Calculated properties

Compound	Symmetry	Method	Remark	Result
CoAu2Cu	C2/m	PET-OMat-S (machine-learned potential)	-	volume of the conventional unit cell 120.3 Å³; number of atoms in the cell 8; volume per atom 15.04 Å³
Al2FeO12P3	No. 161	r2SCAN+U	-	cell volume V (hexagonal axes, 108 atoms) 1186 Å³
La2Rh2Sn3	C2/m	r2SCAN	-	cell volume (Z = 2) 329.0 Å³; volume per atom 23.50 Å³
AgBr3Ca	No. 161	r2SCAN+rVV10	-	volume of the conventional unit cell (hexagonal axes, Z = 6) 873.0 Å³; volume per atom 29.10 Å³
Pd6SbV	No. 123	r2SCAN	-	unit cell volume 123.4 Å³; number of formula units Z 1
Pd2CuGa	Fm-3m	r2SCAN	-	unit cell volume 219.2 Å³; number of atoms in the cell 16; volume per atom 13.70 Å³
NiO2	I4/m	r2SCAN+U	-	unit cell volume (24 atoms) 248.2 Å³; volume per atom 10.34 Å³
Na3TcN3	P21/c	r2SCAN	-	volume of the unit cell 415.5 Å³; number of atoms in the cell 28; volume per atom 14.84 Å³
KO6RuTe	No. 149	HSE06	not the ground state	conventional cell volume 140.0 Å³; number of atoms in the cell 9
A15 Ta3Si	Pm-3n	r2SCAN	-	cell volume 132.5 Å³; number of atoms in the cell 8; volume per atom 16.56 Å³
AsIn4N3	No. 25	LDA	-	cell volume (Z = 1) 143.1 Å³; volume per atom 17.88 Å³
V2TeSe6	C2/m	r2SCAN+rVV10	-	unit cell volume (18 atoms) 421.9 Å³
P2-type sodium cobalt oxide	-	r2SCANh	-	cell volume (8 atoms) 73.92 Å³
PtCuAl6	P4/mmm	OFR2	-	unit cell volume 117.2 Å³; number of formula units Z 1
LaB6	Pm-3m	PBEsol	-	cell volume (7 atoms) 70.44 Å³
ordered W0.75Mo0.25S2	No. 187	PBE+D3(BJ)	-	volume of the unit cell 208.5 Å³; number of atoms in the cell 12
MnPtAu2	P4/mmm	PET-OMat-S (machine-learned potential)	not the ground state	unit cell volume (Z = 1) 65.83 Å³; volume per atom 16.46 Å³
DyP2Pt8	No. 12	r2SCAN	-	volume of the conventional unit cell (Z = 2) 356.4 Å³; volume per atom 16.20 Å³
HgMo2PbS4	No. 156	r2SCAN	-	unit cell volume (8 atoms) 175.0 Å³
WCo2B4	Immm	r2SCAN	-	unit cell volume 113.7 Å³; number of atoms in the cell 14
OP2Si2	No. 164	r2SCAN+rVV10	-	unit cell volume (5 atoms) 90.65 Å³; volume per atom 18.13 Å³
BaBe3O4	P-62c	r2SCAN	-	unit cell volume (Z = 2) 172.8 Å³; volume per atom 10.80 Å³
Hf3Si8TaTi4	No. 6	PET-OMat-S (machine-learned potential)	-	cell volume (16 atoms) 253.3 Å³
HfSi4TaTi2	No. 47	MACE-MPA-0 (machine-learned potential)	-	unit cell volume 124.8 Å³; number of formula units Z 1